DFT results

| Compound | Symmetry | Theory | Remark | Result |
|---|---|---|---|---|
| β-Sn$_{3}$N$_{4}$ | - | r2SCAN | - | unit cell volume 233.0 Å³; number of formula units Z 2 |
| orthorhombic lutetium copper cobalt phosphide LuCuCoP$_{2}$ | F222, #22 | r2SCAN | - | volume of the conventional unit cell 273.9 Å³; number of atoms in the cell 20 |
| ZnAl2SnN4 | I-42m | PBEsol | - | conventional cell volume 189.3 Å³; number of formula units Z 2 |
| Al3Ni | Pm-3m | PBE+SOC | - | volume of the unit cell 56.92 Å³; number of formula units Z 1 |
| WS3 | P-421m | LDA | doubtful: it relaxed to a cell whose proportions differ from the given one's by over 8% | volume of the unit cell 448.5 Å³; number of formula units Z 4 |
| Cu3Au-type PdAu$_{3}$ | - | PET-OMat-S (machine-learned potential) | - | cell volume (Z = 1) 68.82 Å³ |
| hexagonal Cd-Pd-Ga-Sn compound Cd$_{3}$PdGa$_{3}$Sn$_{2}$ | P$\bar{6}$2m, #189 | PBEsol | - | volume of the unit cell 187.2 Å³; number of formula units Z 1 |
| monoclinic tantalum niobium oxide Ta$_{3}$NbO$_{10}$ | Pm, #6 | revPBE | - | unit cell volume 199.2 Å³; number of formula units Z 1 |
| cubic praseodymium nitride PrN | Fm$\bar{3}$m, #225 | SevenNet-0 (machine-learned potential) | - | volume of the conventional unit cell (8 atoms) 142.2 Å³ |
| orthorhombic radium palladium oxide RaPdO$_{2}$ | Cmcm, #63 | r2SCAN | - | conventional cell volume (16 atoms) 298.4 Å³; volume per atom 18.65 Å³ |
| Pd4PtAg4 | I4/mmm | EAM (force field) | - | volume of the conventional unit cell (18 atoms) 280.0 Å³ |
| wurtzite InAs | P6$_{3}$mc, #186 | SCAN | - | volume of the unit cell (Z = 2) 112.8 Å³; volume per atom 28.20 Å³ |
| Pt2S3 | R-3m | r2SCAN+rVV10 | - | cell volume V (hexagonal axes, 30 atoms) 540.0 Å³ |
| orthorhombic Ru-Ga compound RuGa$_{2}$ | Fddd, #70 | r2SCAN-L | - | conventional cell volume 340.3 Å³; number of formula units Z 8 |
| orthorhombic Sn$_{3}$GeO$_{8}$ | Pmmm, #47 | PET-OMAD-S (machine-learned potential) | - | cell volume 138.2 Å³; number of formula units Z 1 |
| monoclinic Co-Cu compound CoCu$_{5}$ | P2/m, #10 | SevenNet-l3i5 (machine-learned potential) | - | unit cell volume 69.76 Å³; number of atoms in the cell 6 |